At the r2SCAN meta-GGA level, Be₂CaAs₂ (space group P3̄m1) shows a Ca RMS displacement per axis at 298 K of 0.087 Å, a Be RMS displacement per axis at 298 K of 0.097 Å and an As RMS displacement per axis at 298 K of 0.075 Å.
At the r2SCAN meta-GGA level, ScLiF₄ (space group I4₁/a) shows a Li RMS displacement per axis at 298 K of 0.113 Å, a Sc RMS displacement per axis at 298 K of 0.078 Å and a F RMS displacement per axis at 298 K of 0.102 Å.